We ran r2SCAN on Pa2FePt3Si4 (P-4m2, #115) and found that its energy above hull (E_hull) is 0.0 meV atom⁻¹, its cohesive energy per atom is 6.24 eV atom⁻¹, its electronic density of states at the Fermi level N(EF) is 0.35 per eV per atom, its Sommerfeld parameter γ from the bare DOS at EF is 8.2 mJ/(mol K²), its density ρ is 12.05 g/cc and its formation energy E_f calculated with spin–orbit coupling (SOC) is -0.940 eV atom⁻¹.
We ran r2SCAN+rVV10 on La4BiSe3 (Pmmm) and found that its energy above hull (E_hull) is 36 meV atom⁻¹, its cohesive energy per atom is 5.44 eV atom⁻¹, its electronic density of states at the Fermi level N(EF) is 0.56 per eV per atom, its Sommerfeld parameter γ from the bare DOS at EF is 10.56 mJ/(mol K²), its density ρ is 6.88 g/cc and its formation energy E_f calculated with spin–orbit coupling (SOC) is -1.993 eV atom⁻¹.
We ran r2SCAN on Zr5VRu4 (P4/mmm) and found that its energy above hull (E_hull) is 0.0 meV atom⁻¹, its cohesive energy per atom is 6.42 eV atom⁻¹, its electronic density of states at the Fermi level N(EF) is 0.31 per eV per atom, its Sommerfeld parameter γ from the bare DOS at EF is 7.3 mJ/(mol K²) and its density ρ is 8.55 g/cc.
When the (10-10) surface of V2CrB6 (P6/mmm) (8.9 Å film) is calculated with PBEsol+DMFT, the electronic specific-heat coefficient γ is 13.761 mJ/(mol K²).